Simulation summary

Within PBEsol, CuAlF4 (No. 82) (remark: doubtful) is found to have an average electronic part of the relative permittivity of 1.844 and a mean long-wavelength refractive index of 1.358.
Within HSE06, Ba3SnN (No. 74) is found to have a calculated band gap Eg of 0.00 eV.
Within r²SCAN, IrCu2Zn5 (I4/mmm) is found to have a shear modulus of 55.1 GPa, a Young's modulus (Y) of 147 GPa, a ν of 0.34, a calculated density of 10.3 g/cm^3, a bulk modulus (K) of 150 GPa and a universal anisotropic index of 3.1.
Within r²SCAN, Ti3Ni4Ga (P4/mmm) is found to have a calculated band gap Eg of 0.00 eV.
A (001)-oriented surface of Sr3Au2Ge2 (No. 12) (21.7 Å thick) was studied in optPBE-vdW, where its density of states within about 0.2 eV of the Fermi energy equals 0.726 states/eV per atom.
Within r²SCAN with spin–orbit coupling, valence-band holes in Ba2ZnSbP (No. 11) (remark: The undoped crystal's own electrons and holes change the coefficient by 10 μV/K or more up to 10¹⁸ per cm³ at 600 K and up to 10¹⁹ at 900 K, and the second set's often at heavier doping and lower temperature too. Those values hang on the gap, and on giving electrons and holes the same relaxation time. r2SCAN usually makes a gap too narrow. HSE06 gives these bands a gap of 0.92 eV) is found to have a maximum power factor divided by relaxation time at 300 K of 4.9 ×10¹⁰ W/(m K² s), a maximum power factor divided by relaxation time at 600 K of 13 ×10¹⁰ W/(m K² s) and a maximum power factor divided by relaxation time at 900 K of 18 ×10¹⁰ W/(m K² s).
BaNb10SiO19 (No. 173) was studied in r²SCAN, where its C11 equals 325 GPa, its C12 equals 113 GPa, its C13 equals 122 GPa, its C33 equals 265 GPa and its C44 equals 122 GPa.
the In0.0625Al0.9375P/AlAs0.1875P0.8125 interface on a (001) GaP substrate was studied in HSE06 with spin–orbit coupling, where its conduction-band offset (AlAs0.1875P0.8125 minus In0.0625Al0.9375P) equals -0.034 eV, its valence-band offset (In0.0625Al0.9375P minus AlAs0.1875P0.8125) equals -0.087 eV, its calculated band gap of In0.0625Al0.9375P equals 2.150 eV and its calculated band gap of AlAs0.1875P0.8125 equals 2.029 eV.